Co$_{10}$FeMn$_4$Si$_5$ [R-3m] by DFT-r2SCAN → μ_Fe 2.99 Bohr magnetons
Zn$_4$NiZr$_5$ [P4/mmm], biaxially strained by +0.8% in the (001) plane by DFT-r2SCAN → lattice parameter along the a axis 3.320 Å, lattice parameter c 16.34 Å, crystal density 7.156 g/cc, average nearest-neighbor distance 2.850 Å, minimum first-shell distance around Ni 2.798 Å, maximum distance from Ni to its first-shell neighbors 2.798 Å
Fe$_3$Al(110)/MgAl$_2$O$_4$(110) interface by r2SCAN+rVV10 (remark: this method failed a lab check: work of separation) → work of separation per unit area 1.51 J m-2
PbMn6Te7 [R3m] by DFT-PBEsol (remark: doubtful) → formation enthalpy 0.1 eV/atom
CrPbRbCl$_6$ [P312] by r2SCAN+U+rVV10 shifted to the HSE06 gap → refractive index extrapolated to infinite wavelength 1.80, high-frequency dielectric constant 3.24, refractive index n (λ = 589 nm) 1.85, birefringence in the long-wavelength limit 0.066, birefringence (λ = 589 nm) 0.076, Abbe number (ν$_d$) 23
InCu$_3$Y$_2$ [Fmmm] by DFT-r2SCAN → plasma frequency 4.29 eV, rms band velocity at the Fermi level 4.48 ×10⁵ m/s, ρ·λ 12.9 ×10⁻¹⁶ Ω m², lowest Drude plasma frequency 4.13 eV, largest intraband plasma frequency 4.51 eV, ρ × λ (best axis) 12.4 ×10⁻¹⁶ Ω m²
NpNaRbCl$_5$ [C2/c] by r2SCAN+rVV10 → energy above the convex hull 100 meV per atom, cohesive energy 3.98 eV/atom, crystal density 3.35 g/cc, ΔE$_f$ with SOC -2.270 eV/atom
inverse trirutile WCr$_2$O$_6$, T/K = 600 by r2SCAN+U → phononic part of the thermal conductivity 11 W/(m K), isotope-pure lattice thermal conductivity (LTC) 11 W/(m K), lattice thermal conductivity κ$_L$ for 100 nm grains 7.1 W/(m K), lattice heat diffusivity 3.2 mm²/s, isochoric heat capacity Cv 3.62 MJ/(m³ K), specific-heat-weighted anharmonic phonon linewidth in percent of frequency 2.1
Sm$_2$SiAt$_2$ [R-3m] by r2SCAN+rVV10 → basal-plane hole effective mass 0.51 m_e, hole eff. mass (c direction) 3.8 m_e
CrAc$_2$O$_6$ [C2/c] by DFT-r2SCAN → average volume per atom 16 Å³ per atom
TiSi$_2$(010) [Cmcm]/Sr$_3$SiO(010) interface by r2SCAN+rVV10 → minimum interfacial distance 1.68 Å
Cu$_2$V$_3$P$_6$TeO$_{24}$ [P1] by r2SCAN+U → pressure derivative of the band gap 4.2 meV/GPa, computed volume deformation potential of the band gap a$_V$ -0.36 eV, computed dE_g^dir/d ln V -0.33 eV, d ln M/d ln V 0.03, hydrostatic bulk modulus 86.8 GPa
PuKF$_4$ [P4/mmm] by DFT-r2SCAN → density-of-states mass of conduction electrons 16 m_e, conduction-band effective DOS at 300 K 1.6e+21 cm⁻³, E(next same-spin CB) − E(lowest CB) 0.01 eV, effective hole mass for density of states calculations 48 m_e, effective DOS N$_v$ (T = 300 K) 8.5e+21 cm⁻³, energy separation to the next valence band of the same spin 0.00 eV
Sc$_2$Se$_3$ [C2/m], holes by HSE06 + spin-orbit coupling → maximum PF/τ at 300 K 4.9 ×10¹⁰ W/(m K² s), maximum PF/τ at 600 K 13 ×10¹⁰ W/(m K² s), maximum PF/τ at 900 K 23 ×10¹⁰ W/(m K² s)
BiMgSrH (102) surface [P4/nmm] by DFT-r2SCAN → surface energy 0.4 J m-2
Ni$_4$Pt$_4$Co (100) surface [I4/mmm], d$_{slab}$ = 4.0 Å by PBEsol+DMFT → long-time d-shell moment in the paramagnet (maximum over sites) 1.950 Bohr magnetons, highest instantaneous on-site magnetic moment of the d electrons 2.099 Bohr magnetons
VInMnF$_6$ [C2] by DFT-HSE06 → largest absolute integrated magnetization in any Mn atomic sphere 4.27 Bohr magnetons, largest absolute integrated magnetization in any V atomic sphere 1.54 Bohr magnetons
InSb$_3$Se$_6$ [P2$_1$/m] by r2SCAN+rVV10 shifted to the HSE06 gap → computed absorption threshold measured from the band-gap energy 0.04 eV, optical absorption edge at 10 μm⁻¹ (direct transitions only) 1.99 eV, direct optical absorption coefficient α at λ = 589 nm 15 per μm, photovoltaic efficiency limit of a 0.5 μm film from direct optical transitions 18.8 %
ZnCuAgY$_3$Mg$_3$ [P-6] by PET-OMat-S (machine-learned potential) (remark: without LO-TO splitting) → highest optical phonon frequency at Γ 251 1/cm
Li2CaGeSe4 [I-42m] by DFT-r2SCAN → bulk modulus 38 GPa
W$_2$As$_3$ [P2$_1$/m] by DFT-r2SCAN → formation enthalpy 0.0 eV/atom
Ni$_3$P (112) surface [Cmcm], top layer NiP, then 2 Ni by DFT-r2SCAN → vacuum work function 4.9 eV
Bi$_2$Pb$_2$Te$_5$ [P-3m1] by r2SCAN+rVV10 → average volume per atom 35 Å³ per atom
RbKLiAlF6 [R-3m] by r2SCAN + spin-orbit coupling → spin splitting of the valence band 0.00 meV, linear spin-splitting coefficient for holes 0.00 eV Å, conduction-band spin splitting 0.00 meV, CB spin-splitting coefficient α 0.00 eV Å
Rh$_4$RaO$_8$ [R-3m] by DFT-r2SCAN → Fermi-level density of states 0.49 per eV per atom
I$_2$BrCl [Cmc2$_1$] by DFT-HSE06 → computed VBM–CBM gap 2.6 eV
ZnPdHo [P-62m] by DFT-r2SCAN → nearest-neighbour Pd–Zn distance 2.63 Å, nearest-neighbour Ho–Pd distance 2.90 Å
double perovskite TaInBa$_2$O$_6$ by DFT-r2SCAN → magnetization M 0.0 Bohr magnetons per atom
TlPuO(AsO4) [C2/c] by DFT-r2SCAN → energy above the convex hull 35 meV per atom, cohesive energy 4.89 eV/atom, crystal density 7.48 g/cc, ΔE$_f$ with SOC -2.081 eV/atom
AcBr$_2$I [Cmcm] by DFT-r2SCAN → wavenumber of the lowest-lying optical phonon at the Brillouin zone centre (negative if imaginary) 40.20 1/cm
C16H13N3O5S [P-1] by r2SCAN+rVV10 → nearest-neighbour H–N distance 1.03 Å, nearest-neighbour C–H distance 1.08 Å, nearest-neighbour O–N distance 1.23 Å, nearest-neighbour C–N distance 1.33 Å, nearest-neighbour spacing d(C–C) 1.38 Å, nearest-neighbour O–S distance 1.46 Å
MnZr$_6$Te$_2$ [P-62m] by DFT-r2SCAN → largest site-resolved magnetic moment 2.75 Bohr magnetons, magnetization 0.14 T, abs((N_↑ − N_↓)/(N_↑ + N_↓)) at E$_F$ 10 %, energy change from FM to the most stable non-FM ordering 25 meV per magnetic atom